| crystal | symmetry | functional | conventional cell volume (Z = 4) [Å³] | volume per atom [Å³] |
|---|---|---|---|---|
| CoSiTe₄ | Cmcm | r2SCAN+rVV10 | 611.5 | 25.48 |